{"compound": "Cl1 Sb1 Te1 Y2", "space_group": "R3m, rhombohedral", "method": "r²SCAN+rVV10", "total magnetic moment [μB/formula unit]": 0.00}
{"compound": "Ga2Al2GeO8", "space_group": "C2/m", "method": "DFT (r2SCAN)", "total magnetic moment [μB/formula unit]": 0.00}
{"compound": "La2NiAlO6", "space_group": "R32", "method": "r²SCAN+U", "remark": "the magnetic order is undecided", "total magnetic moment [μB/formula unit]": 1.0}
{"compound": "F2 O4 Te1 Y4", "space_group": "R-3m, rhombohedral", "method": "DFT (r2SCAN)", "total magnetic moment [μB/formula unit]": 0.00}
{"compound": "MgSnO3", "space_group": "R3c", "method": "DFT (r2SCAN)", "total magnetic moment [μB/formula unit]": 0.00}
{"compound": "B2 Fe1 Rh5 Ti2", "space_group": "P4/mbm, tetragonal", "method": "DFT (PBE)", "total magnetic moment [μB/formula unit]": 3.77}
{"compound": "B2 Fe1 Sc1", "space_group": "Pnma, orthorhombic", "method": "DFT (r2SCAN)", "total magnetic moment [μB/formula unit]": 1.06}
{"compound": "AuMn", "space_group": "Pm-3m", "method": "DFT (PBE)", "remark": "not the ground state", "total magnetic moment [μB/formula unit]": 4.22}
{"compound": "Mg15WSi16O48", "space_group": "Cm", "method": "DFT (r2SCAN)", "total magnetic moment [μB/formula unit]": 0.00}
{"compound": "Cu1 Ga1 V2", "space_group": "Pmmm, orthorhombic", "method": "DFT (r2SCAN)", "total magnetic moment [μB/formula unit]": 0.00}
{"compound": "Mg1 Pd8", "space_group": "I4/mmm, tetragonal", "method": "DFT (r2SCAN)", "total magnetic moment [μB/formula unit]": 0.00}
{"compound": "Ir2 Mg1 Zn1", "space_group": "Fm-3m, cubic", "method": "DFT (PBEsol)", "total magnetic moment [μB/formula unit]": 0.00}
{"compound": "Bi1 Ta9", "space_group": "Pmmn, orthorhombic", "method": "r²SCAN+rVV10", "total magnetic moment [μB/formula unit]": 0.00}
{"compound": "Ag2AlBSe4", "space_group": "I-4", "method": "hybrid DFT (HSE06)", "total magnetic moment [μB/formula unit]": 0.00}
{"compound": "N2 Sn2 Sr3", "space_group": "P21/m, monoclinic", "method": "DFT (r2SCAN)", "total magnetic moment [μB/formula unit]": 0.00}
{"compound": "Ca4 Co1 O5", "space_group": "P21/m, monoclinic", "method": "DFT (r2SCAN)", "total magnetic moment [μB/formula unit]": 0.00}